Calculated properties

With BLYP, we obtain for Ti3Ta2Ru5 (P2/m) a unit cell volume (Z = 1) of 158.0 Å³ and a volume per atom of 15.80 Å³.
Calculations on Au2AgZn (P4/mmm) with TM yield a unit cell volume of 64.40 Å³, a number of atoms in the cell of 4 and a volume per atom of 16.10 Å³.
Calculations on YTaGa (P4/nmm) with DFT-r2SCAN yield a unit cell volume of 130.7 Å³ and a number of atoms in the cell of 6.
Calculations on ThCr2Si2-type PuCo2Si2 with DFT-r2SCAN yield a unit cell volume (10 atoms) of 146.6 Å³ and a volume per atom of 14.66 Å³.
Calculations on BaAg2PbS3 (P21/m) with DFT-HSE06 yield a unit cell volume of 351.7 Å³, a number of atoms in the cell of 14 and a volume per atom of 25.12 Å³.
Calculations on WS2 (P-6m2) with CHGNet 0.3.0+D3(BJ) (machine-learned potential) yield a unit cell volume of 162.1 Å³, a number of atoms in the cell of 9 and a volume per atom of 18.01 Å³.
With DFT-r2SCAN, we obtain for La2CoGaC (P4/mmm) a unit cell volume of 107.2 Å³ and a number of atoms in the cell of 5.
With DFT-PBEsol, we obtain for PbPtTe (P213) a unit cell volume of 289.6 Å³, a number of atoms in the cell of 12 and a volume per atom of 24.13 Å³.